Simulation summary

Ag3Al4(11-20) (R-3m), slab thickness = 5.9 Å | r2SCAN meta-GGA | film thickness t from the outermost nuclear positions 4.290 Å